Simulation summary

Formula; Symmetry; Case; Theory; Result
C24H44Cu2O10; P-1; -; r2SCAN+rVV10 shifted to the HSE06 gap; "n(0) 1.53; electronic contribution to the dielectric constant 2.34; refractive index n (λ = 589 nm) 1.54; long-wavelength refractive-index anisotropy 0.029; birefringence Δn at 589 nm 0.028; Abbe number 51"
SrGeOSe2; P212121; CB electrons; HSE06+SOC; "S at carrier concentration 1e+18 cm⁻³ and T = 900 K -507 μV/K; S at carrier concentration 1e+19 cm⁻³ and T = 900 K -312 μV/K; S at carrier concentration 1e+20 cm⁻³ and T = 900 K -147 μV/K; S at carrier concentration 1e+21 cm⁻³ and T = 900 K -82 μV/K"
Sc6In5Ga; Cmmm; -; r2SCAN; "3d orbital population per Sc atom (occupied states) 1.9; occupied Sc 3d band centre relative to EF -1.48 eV; 5s orbital population per In atom (occupied states) 1.1; occupied In 5s band centre relative to EF -5.97 eV; 5p orbital population per In atom (occupied states) 2.4; occupied In 5p band centre relative to EF -2.59 eV"
CaHfPd6; P4/mmm; -; r2SCAN; "imaginary part of the dielectric constant due to interband transitions at 0.5 eV 35; imaginary part of the dielectric constant due to interband transitions at 0.75 eV 13; imaginary part of the dielectric constant due to interband transitions at 1 eV 17; imaginary part of the dielectric constant due to interband transitions at 1.25 eV 9.0; imaginary part of the dielectric constant due to interband transitions at 1.5 eV 8.8; imaginary part of the dielectric constant due to interband transitions at 2 eV 24"
Fe3Pd5(110) slab; P4/mmm; 3.8 Å film; r2SCAN; magnetization M 1.5 μB/atom
MnPt2Cu; P4/mmm; -; r2SCAN; "optical absorption per unit volume of a small spherical particle in water between 400 and 700 nm 13 μm²/μm³; optical absorption per unit volume of a small spherical particle in water between 700 and 1350 nm 5.0 μm²/μm³"
orthorhombic BaF2; Pnma; interstitial H, in the growth that favours it most; r2SCAN with HSE06 band edges; energy of defect formation with the Fermi level at the gap centre 1.46 eV
Sr2NbN3(001) slab; C2/c; 12.5 Å film; r2SCAN; VBM depth below vacuum 4.1 eV